Calculated properties

crystal; symmetry; case; theory; remark; result; experiment
Sr4Mg3Zn2; -; thin (110)-oriented layer, about 8 Å thick (on the ordered crystal's own axes); r2SCAN; -; mean density of states in a window of roughly ±0.2 eV centred on EF 0.922 states/eV per atom; -
AlSi2Se6; I-42d; wavelength: 555, thickness: 200; r2SCAN+rVV10, from the optical spectrum; -; plasma frequency of the conduction electrons 1.05 eV; -
Tl2LaCeSe4; P2/m; -; r2SCAN+rVV10; -; Ce magnetic moment 1.01 μB; -
LiFe(PO4)(OH); P-1; -; HSE06; -; magnitude of the largest Fe magnetic moment within atomic spheres 4.12 μB; -
Ba5Ho8Mn4O21; I4/m; -; r2SCAN+U; -; total mag. moment w/o 4f contribution 0.00 μB per formula unit; -
Ba2SiP2; P21/c; -; HSE06 + SOC; -; "undoped Seebeck coefficient α at 600 K (scattering rate ∝ DOS) -236 μV/K; undoped Seebeck coefficient α at 900 K (scattering rate ∝ DOS) -234 μV/K"; -
Pd4S(001)/Sr2ZnN2(110) interface; -; -; r2SCAN+rVV10; -; "shortest distance across the interface 2.06 angstrom; interfacial dipole energy 2.07 eV"; -
MgIn2SnAs4; I-42m; -; r2SCAN+rVV10; -; "ω_max 304 1/cm; highest long-wavelength LO phonon frequency ωLO 304 1/cm; phonon band centre 161 1/cm; Debye temperature θD from the average phonon frequency 309 K; largest phonon band gap 48 1/cm; zero-point vibrational energy 30.0 meV per atom"; -
AlAsBr6; C2/m; -; r2SCAN+rVV10; -; me* 1.80 m_0; -
Co2RhNi3Mg6; Immm; +1% biaxial strain in the (001) plane; PET-MAD-S 1.6 (machine-learned potential); -; min. optical phonon freq. at Γ (imag. as negative) 66.89 1/cm; -
Pt2SbTe2; P63/mmc; -; r2SCAN+rVV10; -; "average Bader volume per Pt atom 21.1 Å3; average Bader volume per Sb atom 19.6 Å3; average Bader volume per Te atom 27.1 Å3"; -
VCl3 (vanadium trichloride); P-1; -; r2SCAN+U+rVV10 shifted to the HSE06 gap; -; "photon energy at which the direct absorption coefficient reaches 1 μm⁻¹ 2.88 eV; theoretical absorption onset relative to the band gap 0.03 eV; photon energy at which the direct absorption coefficient reaches 10 μm⁻¹ 3.12 eV; α_direct at λ = 589 nm 0.00 per μm; ideal PCE at 0.5 μm absorber thickness (direct transitions only) 4.2 %"; -
NbC (niobium(IV) carbide); P63/mmc; -; r2SCAN; -; formation energy from the elements -0.68 eV/atom; NbC (Fm-3m): formation enthalpy -138.9 kJ/mol (298 K)
WMo2Ni; I4/mmm; -; r2SCAN; -; min. optical phonon freq. at Γ (imag. as negative) 144.3 1/cm; -
Sc2ZrPtO; P4/mmm; -; r2SCAN; -; "shear modulus 70.4 GPa; Young modulus 183 GPa; ν 0.30; calculated density 7.99 g cm⁻³; bulk modulus (K) 154 GPa; universal anisotropy factor AU 0.34"; -
BaRh3Ge6; Cmcm; -; r2SCAN; -; "unscreened free-carrier plasma energy ħω_p 3.22 eV; minimum principal-axis bare plasma energy ħω_p,min 1.54 eV; energy of the lowest-lying plasmon 15.52 eV; absorptance averaged over the solar spectrum in the opaque limit 49 %; visible transmittance T_vis at a film thickness of 10 nm 28 %; spectral extent of optical hyperbolicity 0.12 eV"; -
Fe2CrCSn; P4/mmm; -1.5% uniaxial strain along [001]; PBEsol+DMFT; -; "maximum long-time d-shell magnetic moment in the paramagnetic phase 1.191 μB; maximum short-time (τ = 0) d-shell moment 2.240 μB; quasiparticle mass enhancement 2.974"; -
inverse trirutile Cr2MoO6; -; -; r2SCAN+U; -; "energy above the ground-state hull 12 meV per atom; calculated density 5.29 g cm⁻³"; -
La4Y3Mg; P4/mmm; -; r2SCAN; -; number of electrons per f.u. not assigned to any atom 0.06; -
La2ScIr4As3; P-4m2; -; r2SCAN; -; "wavelength of the reflectance dip 550 nm; dip reflectivity R_dip 42 %"; -
C7H4BClF3KO; P21/c; -; r2SCAN+rVV10; -; "average Bader volume per K atom 17.9 Å3; average Bader volume per H atom 6.6 Å3; average Bader volume per B atom 1.4 Å3; average Bader volume per C atom 11.0 Å3; average Bader volume per O atom 18.5 Å3; average Bader volume per Cl atom 31.4 Å3"; -
A-lanthanum(III) oxide; -; Zr atom occupying a La lattice site neighboring a Ge atom occupying a La lattice site; PBE0; -; "complex binding energy (Ge_La^{1+} + Zr_La^{1+} ⇌ (Ge_La–Zr_La)^{2+}, energy released on pairing) 0.30 eV; complex binding energy (Ge_La^{3-} + Zr_La^{1+} ⇌ (Ge_La–Zr_La)^{2-}, energy released on pairing) 0.82 eV"; -
Ca2YCu3; P4/mmm; -; optB88-vdW; -; formation energy from the elements -0.22 eV/atom; -
Cs2In2O3; R32; -; r2SCAN+rVV10; -; net magnetization 0.00 μ_B/atom; -
Hf2Si (dihafnium silicide); P63/mmc; -; PBEsol; doubtful; c-axis Drude plasma frequency 3.359 eV; -
ordered MgSe0.75S0.25; Pm-3m; -; r2SCAN; -; "shear modulus 48.8 GPa; Young modulus 118 GPa; ν 0.21; calculated density 3.84 g cm⁻³; bulk modulus (K) 69.1 GPa; universal anisotropy factor AU 0.02"; -
Sr5Ta4O15; P-3m1; -; r2SCAN+rVV10; -; "shear modulus 68 GPa; Young modulus 177 GPa"; -
Fe3RuRh12; P4/mmm; -; r2SCAN; -; "average Bader volume per Fe atom 9.9 Å3; average Bader volume per Ru atom 13.3 Å3; average Bader volume per Rh atom 14.4 Å3"; -
BaMgAg2; R-3m; -; r2SCAN; -; "5p-projected electron count per Ba site in the occupied bands 6.0; centroid of the occupied Ba 5p PDOS (EF = 0) -14.33 eV; 4d-projected electron count per Ag site in the occupied bands 9.9; centroid of the occupied Ag 4d PDOS (EF = 0) -5.13 eV"; -
Ni5Ag3; Cmmm; -; r2SCAN; -; "Ni-3d N(EF) per eV per Ni atom 1.06; Ag-4d N(EF) per eV per Ag atom 0.11"; -
BaCuAl2; Cmcm; -; r2SCAN; -; "elastic constant C44 21.3 GPa; elastic constant C55 53.9 GPa; elastic constant C66 24.5 GPa"; -
C4H4AgN3O2; Pca21; -; r2SCAN+rVV10; -; "n-type DOS effective mass 13 m_0; 300 K effective density of conduction-band states NC 1.1e+21 cm⁻³; energy difference between the first and second conduction bands 0.00 eV; valence-band hole effective mass 23 m_0; valence-band density-of-states effective mass 16 m_0; effective density of states in the valence band at 300 K 1.7e+21 cm⁻³"; -